Calculated properties

formula; symmetry; theory; shear modulus μ [GPa]; tensile modulus [GPa]; Poisson's ratio; density [g/cm3]; incompressibility K [GPa]; A^U
Nb₅Ir₄Zn; P4/mmm, no. 123; r2SCAN; 99.1; 261; 0.32; 13.6; 235; 0.87